DFT-r2SCAN predicts that MgHgTe2 (P-4m2) has a macroscopic Grüneisen parameter at 300 K of 0.603, an isobaric heat capacity at 300 K of 96.28 J/(mol K) and a standard entropy at 298.15 K of 183.64 J/(mol K). DFT-PBEsol gives CuAgIn2S4 (I-4, #82) a macroscopic Grüneisen parameter at 300 K of 0.657, an isobaric heat capacity at 300 K of 184.56 J/(mol K) and a standard entropy at 298.15 K of 282.56 J/(mol K).